First-principles data

Li3SrPd (100) (P2_1/m, No. 11) was studied in r2SCAN meta-GGA, where its E_surf equals 0.44 J/m2.
Ra2ScPaO6 (Fm-3m) was studied in r2SCAN meta-GGA, where its computed smallest direct gap equals 3.79 eV and its computed band gap including spin-orbit coupling equals 3.45 eV.
orthorhombic barium metasilicate was studied in r2SCAN meta-GGA (remark: signs depend on the cell's orientation), where its electro-optic tensor element r63 equals -1.35 pm/V, its electro-optic tensor element r41 equals -0.27 pm/V and its electro-optic tensor element r52 equals -0.05 pm/V.
Within r2SCAN meta-GGA, YbMn2Ga2 (I4/mmm) (remark: not the ground state; 4f moments left out) is found to have a density of states within about 0.2 eV of the Fermi energy of 0.657 states/eV per atom, a spin polarisation of the electronic states near the Fermi level of -29.10 % and a largest single-site spin moment (m_max) of 3.865 μB.
Fe6CoPt (R-3m) was studied in r2SCAN meta-GGA, where its PDOS(E_F) of iron 3d orbitals per eV per atom of Fe equals 0.31, its PDOS(E_F) of cobalt 3d orbitals per eV per atom of Co equals 0.41 and its PDOS(E_F) of platinum 5d orbitals per eV per atom of Pt equals 0.19.
Within r2SCAN meta-GGA, Pd6Ag2S (Fm-3m) is found to have a Drude plasma frequency of 2.28 eV, an rms band velocity at the Fermi level of 3.21 ×10⁵ m/s and a resistivity–mean free path product (ρλ) of 36.4 ×10⁻¹⁶ Ω m².
Within G0W0 with spin-orbit coupling, Sr2AuSb (Fm-3m) is found to have a computed E_g of 0.80 eV.
RbLiPaCl6 (P-31c, No. 163) was studied in r2SCAN+rVV10, where its computed E_g equals 1.35 eV.